{"compound": "Mn2P", "space_group": "P4/nmm", "method": "PBEsol+SOC", "remark": "not the ground state", "total magnetic moment [μB/formula unit]": 3.78}
{"compound": "SrCa2Sc6O12", "space_group": "P-3", "method": "HSE06", "magnetic moment [μB/formula unit]": 0.00}
{"compound": "SrB2O3(OH)2", "space_group": "Cm", "method": "r²SCAN+rVV10", "magnetic moment [μB/formula unit]": 0.00}
{"compound": "Fe4GaB4", "space_group": "Immm", "method": "r²SCAN", "total magnetic moment [μB/formula unit]": 7.05}
{"compound": "PaAu2Cd", "space_group": "Fm-3m", "method": "r²SCAN", "remark": "the magnetic order is undecided", "total spin moment [μB per formula unit]": 0.00}
{"compound": "Zn(NH2)Cl", "space_group": "I4mm", "method": "r²SCAN", "magnetic moment [μB/formula unit]": 0.00}
{"compound": "Ni3Fe", "space_group": "I4/mmm", "method": "LDA", "magnetic moment per formula unit [μB]": 4.59}
{"compound": "MgAl2", "space_group": "I4_1/amd", "method": "r²SCAN", "total spin moment [μB per formula unit]": 0.00}